First-principles data

- orthorhombic O7Sc2Zr2 (Amm2): r2SCAN unit cell volume (Z = 2) 257.2 Å³, volume per atom 11.69 Å³